First-principles data

With r2SCAN, we obtain for SnScLa (No. 129) a CIELAB lightness of 75, a colour parameter a* of -2, a CIE b* of 3 and a C* value in CIELAB color space of 4. With r2SCAN, we obtain for BiPtAc (No. 216) an enthalpy of formation of -1.08 eV per atom. Calculations on Nb₂ZrC₃ (No. 164) with r2SCAN yield a r2SCAN square-wire resistivity ρ (w = 8 nm, T = 300 K) of 41.5 μΩ-cm. Calculations on InV₄Hf (No. 216) with r2SCAN yield a magnitude of C_Q(V) of 4.08 MHz, a highest NQR transition frequency for V of 0.873 MHz, an electric field gradient V_zz at In of -0.38 ×10²¹ V/m², an EFG asymmetry parameter η at the In site of 0.00, a magnitude of C_Q(In) of 7.07 MHz and a highest NQR transition frequency for In of 1.18 MHz. With r2SCAN, we obtain for TlMnVS3 (Cmcm) a Curie–Weiss temperature of -623 K. With r2SCAN, we obtain for Al₄Pd₂LaCa (No. 38) a g(E_F) of 0.56 per eV per atom. With optB86b-vdW, we obtain for PtAg₃Yb₄Sb₄ (No. 215) (remark: doubtful: it includes the strain energy of another functional's geometry) an enthalpy of formation of -0.79 eV per atom. Calculations on CdTe (110) with an Y₃Si₅ overlayer with r2SCAN yield an interfacial energy per unit area (γ_int) of 0.02 J m-2.